Computed values

Compound, Symmetry, Functional, Result
TaTiSb, P4/nmm, r²SCAN+D3(BJ)-ATM, volume of the unit cell (6 atoms) 111.3 Å³; volume per atom 18.55 Å³
manganese(II) metasilicate clinopyroxene, -, GGA-PBE, cell volume 488.4 Å³; number of formula units Z 8
molybdenum tetraboride, "Immm, #71", GGA-PBEsol, conventional cell volume 83.79 Å³; number of atoms in the cell 10
Al2 Cu1 Ir1, "Fm3̄m, #225", PET-OMat-S (machine-learned potential), conventional cell volume 217.6 Å³; number of atoms in the cell 16
Cs2SrS2O8, R-3m, r2SCAN meta-GGA, unit cell volume (hexagonal axes) 647.4 Å³; number of atoms in the cell 39
Al1 Co4 Fe2 In1, "R3̄m, #166", MACE-MPA-0 (machine-learned potential), "unit cell volume (hexagonal axes, 24 atoms) 300.3 Å³"
BaSn2Te3, P-3m1, r²SCAN+rVV10, volume of the conventional unit cell (Z = 1) 213.5 Å³
Bi1 Sc2 Te3 Y2, "Cmmm, #65", SOGGA11, unit cell volume 450.8 Å³; number of atoms in the cell 16; volume per atom 28.18 Å³